Simulation summary

Formula & Space group & Theory & Result & expt. \\
\hline
Cl1 I1 Sn1 & P2$_{1}$/c & rev-vdW-DF2 & density 4.90 g/cm³ & - \\
Ca2 Fe1 O6 Ti1 & P$\bar{1}$ & r2SCAN & density 4.25 g/cm³; E$_{hull}$ (compound itself excluded from the hull) 32 meV atom⁻¹; atomization energy per atom 5.88 eV/atom & - \\
CaSnO2F2 & P21/c & r2SCAN+rVV10 & density 4.74 g/cm³; atomization energy per atom 5.09 eV/atom & - \\
In1 Ni1 Y1 & P$\bar{6}$2m & r2SCAN & density 7.26 g/cm³; atomization energy per atom 4.27 eV/atom; N(E$_{F}$) 0.88 per eV per atom & - \\
F6 K1 Ta1 & Cmcm & PBE & density 2.51 g/cm³; E$_{hull}$ (compound itself excluded from the hull) 12 meV atom⁻¹; atomization energy per atom 5.27 eV/atom & - \\
H3 Li1 Mg1 & R$\bar{3}$ & r2SCAN & density 1.19 g/cm³; E$_{hull}$ (compound itself excluded from the hull) 19 meV atom⁻¹; atomization energy per atom 2.39 eV/atom & - \\
B2 Fe2 Th1 & I4/mmm & PBEsol & density 9.66 g/cm³; N(E$_{F}$) 0.80 per eV per atom & - \\
Hg1 Se4 Sn1 Tl2 & I$\bar{4}$2m & r2SCAN+rVV10 & density 7.76 g/cm³; E$_{hull}$ (compound itself excluded from the hull) -14 meV atom⁻¹; atomization energy per atom 2.90 eV/atom & density = 7.7871 g/cm³ (tetragonal, X-ray density) \\
Fe1 Lu1 Mn1 O4 & R3m & r2SCAN+U & density 6.60 g/cm³; E$_{hull}$ (compound itself excluded from the hull) 32 meV atom⁻¹ & - \\
F2 Mg2 S1 & P$\bar{3}$m1 & PBE & density 2.91 g/cm³; E$_{hull}$ (compound itself excluded from the hull) 140 meV atom⁻¹; atomization energy per atom 4.22 eV/atom & - \\
Bi1 O4 V1 & Cmcm & PBE & density 7.33 g/cm³; E$_{hull}$ (compound itself excluded from the hull) 180 meV atom⁻¹; atomization energy per atom 5.20 eV/atom; N(E$_{F}$) 0.04 per eV per atom & Bi1 O4 V1 (pucherite, Pbcn): density = 6.69 g/cm³ \\
In2Se3 & Imm2 & r2SCAN & density 5.16 g/cm³; E$_{hull}$ (compound itself excluded from the hull) 9 meV atom⁻¹; atomization energy per atom 3.16 eV/atom & In2Se3 (orthorhombic): density = 5.67 g/cm³; In2Se3 (phase not stated): cohesive energy = 3.05 eV per atom (heats of formation) \\